First-principles data

We ran r2SCAN+rVV10 on monoclinic Y2Ag3GeTe6 [C2/m] and found that its 4d-projected local density of states at the Fermi level per eV per silver atom is 0.13, its 4d-projected local density of states at the Fermi level per eV per yttrium atom is 0.10, its 4s-projected local density of states at the Fermi level per eV per germanium atom is 0.20, its 4p-projected local density of states at the Fermi level per eV per germanium atom is 0.14, its 5s-projected local density of states at the Fermi level per eV per tellurium atom is 0.011 and its 5p-projected local density of states at the Fermi level per eV per tellurium atom is 0.49.
We ran PET-MAD-S 1.6+D3(BJ) (machine-learned potential) on FrCsKLaI6 [F-43m] and found that its largest normal-mode wavenumber at the simulation cell's Brillouin-zone center is 154.0 1/cm.